Calculated properties

1. PdTiCl6 in I212121: DFT-r2SCAN cell volume (128 atoms) 4424 Å³
2. MoV5 in P2/m, No. 10: r²SCAN+rVV10 cell volume (6 atoms) 81.15 Å³, volume per atom 13.53 Å³
3. ordered Cd0.25Mg0.75Se0.5Te0.5 in Cmm2, No. 35: DFT-PBE cell volume (16 atoms) 497.1 Å³
4. orthorhombic CaZrO3 in Pnma: DFT-HSE06 cell volume (Z = 4) 257.0 Å³
5. Cs4CdSe3 in P-6: DFT-r2SCAN cell volume (8 atoms) 334.7 Å³
6. WSTe in R3m: r²SCAN+D3(BJ) cell volume (hexagonal axes, 9 atoms) 192.4 Å³
7. SnTe2 in Pnnm, No. 58: r²SCAN+rVV10 cell volume 208.7 Å³, number of formula units Z 2
8. PbZnSe2 in Cm: DFT (LDA) cell volume (8 atoms) 209.8 Å³
9. GeSi3O8 in Fmm2, No. 42: DFT-PBEsol cell volume 888.3 Å³, number of formula units Z 4
10. Sc2CAs in P6_3/mmc, No. 194: BEEF-vdW cell volume 131.6 Å³, number of formula units Z 2
11. ScCuIn2 in Cmcm: r²SCAN+rVV10 cell volume 311.0 Å³, number of formula units Z 4, volume per atom 19.44 Å³
12. CsCl-type RuTi: LAK cell volume 30.04 Å³, number of atoms in the cell 2
13. NiRh2Cs2S4 in Fmmm, No. 69: DFT-PBEsol cell volume 882.0 Å³, number of formula units Z 4
14. NiCoS2 in P-4m2: rev-vdW-DF2 (remark: not the ground state; doubtful) cell volume (4 atoms) 63.16 Å³, volume per atom 15.79 Å³
15. vacancy-ordered double perovskite Cs2TeCl6 in Fm-3m: DFT-r2SCAN cell volume (36 atoms) 1172 Å³
16. Zn2Sc in P6/mmm, No. 191: BEEF-vdW cell volume 53.29 Å³, number of atoms in the cell 3
17. brookite TiO2 in Pbca, No. 61: DFT-r2SCAN cell volume 257.3 Å³, number of atoms in the cell 24, volume per atom 10.72 Å³
18. Mg3CdO4 in P3m1, No. 156: AM05 cell volume 105.9 Å³, number of formula units Z 1
19. CdBaSb2 in P4/nmm, No. 129: DFT-HSE06 cell volume (Z = 2) 258.6 Å³
20. In2Pt in Fm-3m, No. 225: DFT-PBE cell volume (Z = 4) 267.1 Å³
21. In in R-3m, No. 166: PET-OMat-S (machine-learned potential) cell volume (hexagonal axes) 1245 Å³, number of atoms in the cell 36, volume per atom 34.59 Å³
22. Zr2HfSiO8 in C2/m, No. 12: PET-OMat-S+D3(BJ) (machine-learned potential) cell volume 274.2 Å³, number of atoms in the cell 24
23. chalcopyrite InAgSe2: PBE+D3(BJ) cell volume (Z = 4) 445.6 Å³
24. Zn4Se2TeS in Pm: DFT-PBEsol cell volume 183.3 Å³, number of formula units Z 1